DFT results

Q: What does DFT (PBEsol) give for W3Co3Ge2Si (space group No. 189)?
A: The conventional cell volume (Z = 1) is 116.0 Å³.

Q: What does rVV10 give for β-iron selenide (space group No. 129) (remark: doubtful: the cells may be in different spin or electronic states, so their differences needn't come from the stated change)?
A: The unit-cell volume is 75.20 Å³ and the number of formula units Z is 2.

Q: What does DFT (PBEsol) give for SiGeO4 (space group No. 65)?
A: The unit cell volume is 104.5 Å³ and the number of formula units Z is 2.

Task: estimate the HSE06 hybrid DFT result for Cd3Zn2Se2Te3 (space group No. 44).
Answer: cell volume V (20 atoms) 601.5 Å³ and volume per atom 30.07 Å³

Task: estimate the HSE06+D3 result for the zinc beryllium telluride ZnBeTe2 (space group No. 122).
Answer: unit cell volume 386.7 Å³ and number of formula units Z 4

Q: What does HSE06 hybrid DFT give for Na3HgRu4O12 (space group R3)?
A: The unit cell volume (hexagonal axes) is 744.6 Å³, the number of formula units Z is 3 and the volume per atom is 12.41 Å³.

Q: What does DFT (PBEsol) give for Sb4Ga3AlN8 (space group P3m1)?
A: The cell volume V is 239.6 Å³ and the number of formula units Z is 1.

Q: What does r2SCAN meta-GGA give for CdMg5S5Se (space group No. 156)?
A: The cell volume V (12 atoms) is 283.6 Å³.

Task: estimate the BEEF-vdW result for intermetallic Nb3Mo2Rh (space group No. 123).
Answer: conventional cell volume 100.4 Å³ and number of atoms in the cell 6

Task: estimate the r2SCAN+rVV10 result for In4As3Te (space group No. 121).
Answer: volume of the conventional unit cell 496.0 Å³ and number of formula units Z 2

Q: What does r2SCAN+U give for NiSbO(PO4)2 (space group No. 62)?
A: The volume of the conventional unit cell (Z = 4) is 669.8 Å³ and the volume per atom is 12.88 Å³.

Q: What does revTPSS give for Heusler Pd2HfAl (space group No. 225)?
A: The volume of the unit cell (Z = 4) is 256.8 Å³.